{"formula": "La₃Rh₂AgIn₃", "sg": "P-62m", "xc": "r2SCAN", "Ag–In nearest-neighbor distance [Å]": 2.87, "Rh–In nearest-neighbor distance [Å]": 2.92, "La–Rh nearest-neighbor distance [Å]": 3.12}
{"formula": "ThPt2Si2", "sg": "P4/nmm", "xc": "r2SCAN", "elastic shear modulus [GPa]": 72.4, "Young's modulus E [GPa]": 192, "Poisson's ratio ν": 0.32, "crystal density [g/cm^3]": 12.6, "K [GPa]": 180, "universal anisotropy": 0.48}